Fe2HfGe(110) surface (#225), nonmagnetic calculation; r²SCAN+rVV10; surface formation energy: 2.72 J m-2
Ca2IrPdSn4 (Amm2); DFT (r2SCAN); absorption cross section per unit volume of a small sphere in water from 400 to 700 nm: 17 μm²/μm³; absorption cross section per unit volume of a small sphere in water from 700 to 1350 nm: 7.3 μm²/μm³
Ni14GaAs (#123); DFT (r2SCAN); first-neighbor distance r(Ni–Ni): 2.45 Å; first-neighbor distance r(Ni–As): 2.49 Å; first-neighbor distance r(Ni–Ga): 2.49 Å
C28H22Cl2CuN6O2S2 (#2); hybrid DFT (HSE06); theoretical Eg: 3.32 eV
L12-ordered Cu3Ag; DFT (r2SCAN); ωp: 8.52 eV; vF,rms: 11.4 ×10⁵ m/s; resistivity–mean free path product (ρλ): 8.02 ×10⁻¹⁶ Ω m²
potassium thiotellurite (#9); PET-OMAD-S (machine-learned potential); lowest zone-center optical phonon frequency (negative if imaginary): 56.49 1/cm
NaLiTeF6 (P312); TASK; electron effective mass: 2.32 m₀
HfBeB (#187); optB86b-vdW; V/N: 11.2 Å³ per atom
Y5ZrBi6 (#12); r²SCAN+rVV10; interband contribution to ε2 at 0.5 eV: 6.9; interband contribution to ε2 at 0.75 eV: 8.5; interband contribution to ε2 at 1 eV: 9.4; interband contribution to ε2 at 1.25 eV: 9.9; interband contribution to ε2 at 1.5 eV: 12; interband contribution to ε2 at 2 eV: 15
Mg5ZnN4 (#59), 600 K; DFT (r2SCAN); lattice thermal conductivity κL: 3.6 W m⁻¹ K⁻¹; isotopically pure lattice thermal conductivity: 3.7 W m⁻¹ K⁻¹; κ_lat (grain size 100 nm): 2.9 W m⁻¹ K⁻¹; lattice thermal diffusivity αL: 1.1 mm²/s; isochoric heat capacity Cv: 3.17 MJ/(m³ K); heat-capacity-weighted anharmonic linewidth (% of frequency): 5.3
Hf2NiSi2 (C2/m); hybrid DFT (HSE06) (remark: doubtful: the average over energy may be far from the value at the Fermi level itself, and can even change the other way); density of states within about 0.4 eV of the Fermi energy: 0.364 states/eV per atom
Pb3TiO5 (Pmm2); r²SCAN+rVV10; K0: 55 GPa